Computed values

According to r2SCAN+rVV10, monoclinic ZnHgCuAgBr6 (space group P2) has a net moment of 0.00 μB/formula unit. According to r2SCAN+rVV10, monoclinic CrTl3Se3 (space group P2_1/m) has a net moment of 0.00 μB/formula unit. According to HSE06+D3, γ-CuBr has a net moment of 0.00 μB/formula unit. According to r²SCAN, K2ReH9 (space group P-62m) has a net moment of 0.00 μB/formula unit. According to r²SCAN, Ba3Sb2O (space group Pbam) has a net moment of 0.00 μB/formula unit. At the revPBE level, K2NiF4-type RuSr2O4 (remark: in its own antiferromagnetic order) shows a net moment of 0.00 μB/formula unit. At the r²SCAN level, orthorhombic Mn2Sb2Sn4O13 (space group Imm2) (remark: another spin order may be lower) shows a net moment of 6.01 μB/formula unit. According to r²SCAN, rhombohedral TiZrC2 (space group R-3m) has a net moment of 0.00 μB/formula unit. At the r²SCAN level, CaMnSb3 (space group Pbcm) shows a net moment of 0.00 μB/formula unit. According to r2SCAN+rVV10, tetragonal SnIn2CdP4 (space group I-4) has a net moment of 0.00 μB/formula unit. At the PBEsol+SOC level, TmCd3 (space group Pm-3m) (remark: another spin order may be lower) shows a net moment of 1.10 μB/formula unit. At the r2SCAN+rVV10 level, orthorhombic U3BaK4O12 (space group Fmm2) shows a net moment of 0.00 μB/formula unit. According to PBEsol+SOC, MgFe2O3 (space group Immm) (remark: another spin order may be lower) has a net moment of 7.99 μB/formula unit. At the r²SCAN level, orthorhombic Fe2MgYS4 (space group Ima2) shows a net moment of 0.00 μB/formula unit. According to r2SCAN+rVV10, monoclinic InSb2Se2S2Cl (space group C2/m) has a net moment of 0.00 μB/formula unit. At the GGA-PBEsol level, tetragonal WCeSr2S6 (space group P4/mmm) (remark: doubtful; another spin order may be lower) shows a net moment of 0.52 μB/formula unit.